Calculated properties

Pb6S5Se in C2/m was studied in SevenNet-l3i5 (machine-learned potential), where its cell volume V equals 662.4 Å³ and its number of atoms in the cell equals 24.

Within PET-OMat-S (machine-learned potential), Sc2InTe2S2 in C2/m is found to have a unit cell volume (Z = 2) of 392.2 Å³.

Li4Hf2ZnIn5 in I4/mmm was studied in PET-OMAD-S (machine-learned potential), where its unit cell volume (24 atoms) equals 440.3 Å³.

AlB2-type TiB2 in P6/mmm was studied in r2SCAN, where its unit-cell volume equals 25.61 Å³ and its number of atoms in the cell equals 3.

Within vdW-DF-cx, LaAsO4 in I41/a is found to have a volume of the conventional unit cell of 319.4 Å³ and a number of formula units Z of 4.

Within r2SCAN, Au2MgGeS3Se in Cm is found to have a cell volume V of 369.1 Å³ and a number of atoms in the cell of 16.

Within PBE, ordered Hf0.5Ti0.5O2 in P-4m2 is found to have a unit cell volume (6 atoms) of 64.16 Å³.

Sr2Ag3ZnSn4 in P-4m2 was studied in r2SCAN, where its unit cell volume (10 atoms) equals 251.6 Å³.

Within rigid-ion Morse (force field), SnSiO4 in P21212 is found to have a volume of the conventional unit cell of 121.0 Å³ and a number of formula units Z of 2.

Ni2AsTe in P-6m2 was studied in r2SCAN, where its volume of the conventional unit cell (4 atoms) equals 64.76 Å³ and its volume per atom equals 16.19 Å³.

CsMgF3 in Pm-3m was studied in PBE+U, where its conventional cell volume (5 atoms) equals 76.62 Å³.

Y3TiRu4 in P4/mmm was studied in PBEsol, where its volume of the unit cell (8 atoms) equals 140.9 Å³.

Ge in Cmcm was studied in PBEsol, where its volume of the unit cell (24 atoms) equals 598.8 Å³.

TlSbTeO6 in P312 was studied in r²SCAN0, where its unit-cell volume (9 atoms) equals 148.1 Å³.

L12 FePd3 was studied in HSE12, where its cell volume V (Z = 1) equals 57.91 Å³.

Within r²SCAN+D4, spinel Yb2CdS4 is found to have a unit cell volume of 1361 Å³, a number of formula units Z of 8 and a volume per atom of 24.30 Å³.

SnSi5 in Imm2 was studied in GFN1-xTB (tight binding), where its unit cell volume (12 atoms) equals 279.1 Å³ and its volume per atom equals 23.26 Å³.

Within PBEsol, Cd2Mg5S7 in R3m is found to have a volume of the unit cell (hexagonal axes, 42 atoms) of 973.1 Å³ and a volume per atom of 23.17 Å³.

Ni4AlSi3 in Pm was studied in r2SCAN, where its unit cell volume (Z = 1) equals 97.04 Å³.

Within PBEsol, KCrBr3 in Pm-3m is found to have a unit cell volume of 138.2 Å³, a number of formula units Z of 1 and a volume per atom of 27.64 Å³.

MoW3 in P4/mmm was studied in HISS, where its volume of the unit cell equals 62.49 Å³, its number of atoms in the cell equals 4 and its volume per atom equals 15.62 Å³.

CuInSiSe4 in C2 was studied in PBEsol, where its cell volume equals 341.5 Å³, its number of formula units Z equals 2 and its volume per atom equals 24.40 Å³.

Within MACE-MPA-0 (machine-learned potential), CaPt2GaSn in P4/nmm is found to have a volume of the conventional unit cell (10 atoms) of 212.1 Å³.

Within MACE-MPA-0 (machine-learned potential), YAl3O6 in R3 is found to have a conventional cell volume (hexagonal axes) of 296.8 Å³ and a number of atoms in the cell of 30.